Calculated properties

NiPdSi2 [Pm]; DFT (PBE); cell volume V: 220.0 Å³; number of atoms in the cell: 16; volume per atom: 13.75 Å³
AlGaIn2PSb3 [Cm]; vdW-DF; cell volume V: 521.2 Å³; number of atoms in the cell: 16
GePtSn [F-43m]; HSE06 hybrid DFT; cell volume V (Z = 4): 244.9 Å³
BiSe4Te [P2/m]; rVV10; cell volume V (Z = 1): 172.7 Å³